Calculated properties

Crystal; Space group; System; Theory; Surface energy σ [J/m2]
LuAlO3; Pnma; (001) surface, ending in 2 O over O; DFT-r2SCAN; 1.90
RbScTeSe; R3m; (10-17) facet; r2SCAN+rVV10; 0.44
HgGa4As4Te; P1; (2-12) facet; r2SCAN+rVV10; 0.66
alpha-quartz germanium dioxide; P3121; (10-10) facet, Ge-terminated, with O beneath; DFT-r2SCAN; 1.78
CaP (calcium monophosphide); P-62m; (10-10) facet; r2SCAN+rVV10; 1.24
Zr3Zn2AlN; Fd-3m; (111) surface; DFT-r2SCAN; 1.77
AuInSe2; P42/m; (121) surface; DFT-r2SCAN; 0.25
palmierite-type barium orthovanadate; -; (0001) facet, Ba-terminated, with 3 O beneath; DFT-r2SCAN; 0.56
HfSeS; P21/m; (001) surface; r2SCAN+rVV10; 0.15
TiPdP; Pnma; (001) facet, 7.3-Å-thick slab; DFT-PBEsol; 1.94
Ti8MnPd3In4; P4/mmm; (102) facet; DFT-r2SCAN; 1.49
Ba2RuF8; C2/m; (20-1) surface, ending in F over F and Ba; DFT-r2SCAN; 0.31